DFT (r2SCAN) gives Sr2TiPd3Sb4 [P-4m2] a shear modulus of 27.0 GPa, a Young's modulus of 72.9 GPa, a Poisson ratio of 0.35, a density of 7.17 g/cm³, a hydrostatic bulk modulus of 79.3 GPa and a universal anisotropy index of 0.10. DFT (r2SCAN) gives Gd2RuB6 [Pbam] a magnetisation of 1.66 T and a spin polarisation at Fermi level of 57 %. r2SCAN+rVV10 gives Ni(BrO4)2·6H2O [P-3] an electrons per atom (filled shells, Ni 3d) of 8.2, a band centre from the valence band top (filled shells, Ni 3d) of -0.85 eV, an electrons per atom (filled shells, H 1s) of 0.3, a band centre from the valence band top (filled shells, H 1s) of -7.65 eV, an electrons per atom (filled shells, Br 4p) of 1.7 and a band centre from the valence band top (filled shells, Br 4p) of -7.14 eV. r2SCAN+rVV10 predicts that K3Tb3PaS8 [R-3m] has a net moment without 4f moments of 1 μB per formula unit and a magnetisation without 4f moments of 0.028 T. DFT (r2SCAN) predicts that Ta5W4Mn [P4/mmm] has a volume of 16.3 Å³ per atom. DFT (r2SCAN) gives BaY3Si2 [P21/m] a volume of 28.3 Å³ per atom. r2SCAN+D3 gives a-Ga–Ge–Te–Se (8 at.% Ga, 13 at.% Ge, 41.1 at.% Te and 37.9 at.% Se) (remark: a learned potential made the glass) a formation energy of -0.121 eV/atom. DFT (r2SCAN) gives NbCrGaC [P-6m2] a bulk modulus of 172 GPa. HISS gives the (11-20) facet of Ru2Ni2Cu3 [R3m] (5.1 Å thick film) a theoretical band gap of 0.00 eV. DFT (r2SCAN) predicts that GeIrTe [P21/c] has a field gradient Vzz (Ge) of -19.0 ×10²¹ V/m², a field gradient's asymmetry (Ge) of 0.38, a quadrupole coupling size (Ge) of 90.1 MHz, a highest NQR line (Ge) of 14.8 MHz, a field gradient Vzz (Te) of -10.5 ×10²¹ V/m² and a field gradient's asymmetry (Te) of 0.45. DFT (r2SCAN) gives the (112) facet of CoIr [I41/amd] (CoIr-terminated, with CoIr beneath) a work function of 5.22 eV. r2SCAN+rVV10 gives BaZrAs [P4/nmm] a resistivity times mean free path along worst axis of 53.6 ×10⁻¹⁶ Ω m². HSE06 + SOC predicts that negative charge carriers (e⁻) in In2TeSe4 [I4/m] has a highest power factor over relaxation time (300 K) of 7.5 ×10¹⁰ W/(m K² s), a highest power factor over relaxation time (600 K) of 24 ×10¹⁰ W/(m K² s) and a highest power factor over relaxation time (900 K) of 44 ×10¹⁰ W/(m K² s). r2SCAN+rVV10 gives Ag2Zn3SiAs4 [Pmma] an energy of formation of -0.12 eV per atom. hybrid DFT (HSE06) gives BaIn2I6 [R3] a theoretical band gap of 3.06 eV. DFT (r2SCAN) predicts that Mg4ZnSe5 [R3m] has a mean electron mass of 0.20 electron masses.